crystal	symmetry	case	functional	remark	result
orthorhombic Ir2Te2BrCl	Pmm2, no. 25	-	r2SCAN+rVV10	-	interband ε2 (3 eV) 6.3; interband ε2 (5 eV) 6.9
Zn2VN3	Cmc21	C on N's site, site 4a at 0 0.35 0.85	r2SCAN with HSE06 band edges	-	transition level above valence band (0/-1) 0.94 eV; transition level below conduction band (0/-1) 1.41 eV
Ti2Ta2Mo3	C2/m	-	r²SCAN	-	reflectance (450 nm) 54 %; reflectance (550 nm) 55 %; reflectance (633 nm) 58 %; reflectance (650 nm) 59 %
NaLuS2	R-3m	on the r2SCAN structure	DD-RSH-CAM with spin-orbit coupling	-	calculated least direct gap 5.02 eV
trigonal KCdBiCl6	P312, no. 149	-	PET-OMAD-S (machine-learned potential)	-	shear modulus (Hill average) 5.11 GPa; Young's modulus (Hill average) 13.68 GPa; elastic constant C11 29.89 GPa; elastic constant C12 18.03 GPa; elastic constant C13 10.08 GPa; elastic constant C33 12.07 GPa
monoclinic potassium tetrafluorocobaltate(II) (K2CoF4)	C2/m, no. 12	at 300 K	r2SCAN+U	-	lattice thermal conductivity within one 100 nm grain (a) 2.0 W/(m K); lattice thermal conductivity within one 100 nm grain (b) 2.0 W/(m K); lattice thermal conductivity within one 100 nm grain (c) 1.3 W/(m K)
hexagonal barium bromide	-	-	r2SCAN+rVV10	-	hole mass (in the ab plane) 2.7 m_e; hole mass (along c) 1.6 m_e
orthorhombic Mg3CrN4	Pmn21, no. 31	electron carriers	r2SCAN+SOC	-	Seebeck coefficient at 600 K (doping 1e+18 per cm³) -799 μV/K; Seebeck coefficient at 600 K (doping 1e+19 per cm³) -601 μV/K; Seebeck coefficient at 600 K (doping 1e+20 per cm³) -403 μV/K; Seebeck coefficient at 600 K (doping 1e+21 per cm³) -206 μV/K
orthorhombic BaLaSn2	Cmcm, no. 63	-	r²SCAN	-	energy of formation -0.85 eV/atom
tetragonal ZrMoO4	I41/amd, no. 141	-	r2SCAN+U	-	mean spins with what they induce (Mo) 2 μB
trigonal Zr3TiSeTe7	P3m1, no. 156	-	GGA-PBEsol	doubtful: the k-mesh, or the interpolation on it, may be too coarse	density of states within about 0.4 eV of the Fermi level 0.450 states/eV per atom
orthorhombic CoIr5Ga6	Cmmm, no. 65	-	r²SCAN	-	mean Bader charge (Co) 0.01 e; mean Bader charge (Ir) -0.97 e; mean Bader charge (Ga) 0.81 e